formula & space group & method & result \\
\hline
CuTlCs$_{2}$Br$_{5}$ & Cmc2$_{1}$, orthorhombic & r2SCAN+U+rVV10 & main component V$_{zz}$ of the EFG tensor at Tl -8.33 ×10²¹ V/m²; Tl quadrupolar asymmetry parameter η$_{Q}$ 0.46; main component V$_{zz}$ of the EFG tensor at Cu 1.64 ×10²¹ V/m²; Cu quadrupolar asymmetry parameter η$_{Q}$ 0.35; magnitude of e²qQ/h at the Cu site 8.74 MHz; highest-frequency Cu NQR line 4.46 MHz \\
RhCaPN & P4/nmm, tetragonal & r2SCAN & main component V$_{zz}$ of the EFG tensor at P -2.94 ×10²¹ V/m²; P quadrupolar asymmetry parameter η$_{Q}$ 0.00; main component V$_{zz}$ of the EFG tensor at N 0.47 ×10²¹ V/m²; N quadrupolar asymmetry parameter η$_{Q}$ 0.00; magnitude of e²qQ/h at the N site 0.231 MHz; highest-frequency N NQR line 0.173 MHz \\